Calculated properties

r2SCAN predicts that hexagonal Mn2AuC (space group No. 194) has a volume of 12 Å³/atom. r2SCAN predicts that a neutral W vacancy defect in rhombohedral Y6WO12 (space group No. 148) (μ_W at the W-rich limit) has a defect formation energy of 16.0 eV. r2SCAN predicts that rhombohedral Ni3InSnS2 (space group No. 166) (+1.5% biaxial (0001) strain at constant perpendicular cell length) has a calculated band gap of 0.0 eV. r2SCAN+rVV10 gives Ca3Pb4Se7 (space group R3) an electron mass in the lightest direction of 0.34 mₑ, an electron mass in the heaviest direction of 0.40 mₑ, an electrons' distance to the next band at their edge of 0.81 eV, an electrons' least distance to the next band, among the states near their edge of 0.60 eV, a distance from the electrons' edge to the other spin's of 0.00 eV and a hole mass in the lightest direction of 0.48 mₑ. r2SCAN predicts that hexagonal gadolinium indate has a largest spin moment on one atom of 6.930 μB. r2SCAN gives triclinic NiNb2N4 (space group No. 2) a volume of 12 Å³/atom. r2SCAN predicts that triclinic C24H56BiI9N4 (space group No. 2) (under uniaxial strain of +1.5% in the [010] direction) has a mean electron mass of 6.32 m_e. r2SCAN gives tetragonal Hf2FePdSb2 (space group No. 122) a highest polar longitudinal frequency of 291 cm-1. r2SCAN+rVV10 with HSE06 band edges predicts that a substitutional Pb impurity at the Bi site in monoclinic BiTeI (bismuth telluroiodide) (space group No. 11) (at the chemical potentials of the host's decomposition phases) (remark: further charges may be stable) has a formation energy with Fermi level at valence band top (charge -1) of 1.39 eV. r2SCAN+rVV10 predicts that tetragonal Ba2Rh2SnSi (space group No. 99) has a width of hyperbolic range of 0.00 eV and a mean interband ε2 from 800 to 2500 nm of 23. r2SCAN with HSE06 band edges predicts that antisite As on the F sublattice in tetragonal BaMgAsF (space group No. 129) (under the most favorable growth conditions for the defect) (remark: further charges may be stable) has a formation energy with Fermi level in mid gap of 2.95 eV. PBEsol+DMFT predicts that VRe3Te8 (space group R-3m) has a largest lasting moment of a d shell in the paramagnet of 0.673 μB, a largest instantaneous moment of a d shell of 2.045 μB and a mass enhancement of the quasiparticles of 1.158. r2SCAN predicts that orthorhombic Ca3Ge5 (space group No. 63) has a colour CIELAB (L*) of 76, a colour CIELAB (a*) of 1, a colour CIELAB (b*) of -6 and a colour CIELAB (C*) of 6. PBEsol gives monoclinic SnPbGe4S2Te4 (space group No. 8) (under biaxial strain of -1.5% in the (001) plane) a calculated band gap of 0.2 eV. r2SCAN predicts that orthorhombic Mg2Pd5Bi (space group No. 55) has a states at Fermi level with spin-orbit coupling of 0.41 per eV per atom. HSE06 predicts that Nd2O3 (space group P-3m1) has a net moment of 1.2 μB/atom.